DFT results

## MgPdTeO6 (space group P-31c)
r2SCAN meta-GGA results
rms atomic displacement of magnesium per Cartesian direction at 0 K: 0.054 Å
rms atomic displacement of palladium per Cartesian direction at 0 K: 0.029 Å
rms atomic displacement of tellurium per Cartesian direction at 0 K: 0.028 Å
rms atomic displacement of oxygen per Cartesian direction at 0 K: 0.052 Å